First-principles data

Crystal, Space group, System, Theory, Remark, Result
LiIrIn2, Fm-3m, -, LDA, -, density of states within about 0.2 eV of the Fermi level 0.347 states/eV per atom; mean Fermi velocity 9.325 10⁵ m/s; shear modulus (Hill average) 45.19 GPa; Young's modulus (Hill average) 121.6 GPa; elastic constant C11 156.1 GPa; elastic constant C12 119.0 GPa
CsCl-type LaIn, Pm-3m, -, r2SCAN, -, density of states within about 0.2 eV of the Fermi level 0.449 states/eV per atom; mean Fermi velocity 4.026 10⁵ m/s
Heusler ScNi₂Ga, -, -, LDA, -, density of states within about 0.2 eV of the Fermi level 0.571 states/eV per atom; mean Fermi velocity 4.856 10⁵ m/s
trigonal As1 In3 Sb2, "P3m1, trigonal", -, PBE+D3(BJ), doubtful, density of states within about 0.2 eV of the Fermi level 0.033 states/eV per atom
Br2 Ti1 Zr1, -, "ultrathin sheet, two monolayers stacked with a 180° twist, bromine above titanium", LDA (VWN), -, density of states within about 0.2 eV of the Fermi level 0.605 states/eV per atom
cubic Nb1 W7, "Pm-3, cubic", -, PBE, doubtful, density of states within about 0.2 eV of the Fermi level 0.521 states/eV per atom
WC-type MoP, -, uniaxial [11-20] strain of -1.5%, r2SCAN, -, "density of states within about 0.2 eV of the Fermi level 0.361 states/eV per atom; mean Fermi velocity 6.550 10⁵ m/s; Drude plasma energy (mean over directions) 5.569 eV; resistivity times mean free path, ρλ (mean over directions) 11.36 10⁻¹⁶ Ω m²; energy relative to the unstrained cell 3.133 meV/atom; uniaxial stress, positive in tension -4.680 GPa"
Zr2HfCN2, I4/mmm, -, AM05, -, density of states within about 0.2 eV of the Fermi level 0.259 states/eV per atom
rock-salt NbC, "Fm-3m, cubic", under biaxial strain of -0.8% in the (111) plane, r2SCAN, -, "density of states within about 0.2 eV of the Fermi level 0.349 states/eV per atom; mean Fermi velocity 8.526 10⁵ m/s; Drude plasma energy (mean over directions) 7.730 eV; Drude plasma energy (in the basal plane) 7.775 eV; Drude plasma energy (along c) 7.638 eV; resistivity times mean free path, ρλ (mean over directions) 7.105 10⁻¹⁶ Ω m²"
tetragonal Al2 Cu1 Ni1, "P4/mmm, tetragonal", -, PBE, -, density of states within about 0.2 eV of the Fermi level 0.227 states/eV per atom; mean Fermi velocity 9.230 10⁵ m/s
rhombohedral N2 Ti1 Zr1, "R-3m, rhombohedral", "(10-10) facet, 3.6 Å thick", PBE, -, density of states within about 0.2 eV of the Fermi level 0.660 states/eV per atom
Mo2N, P42/mnm, on the lattice of Ti2N, WC, -, density of states within about 0.2 eV of the Fermi level 0.710 states/eV per atom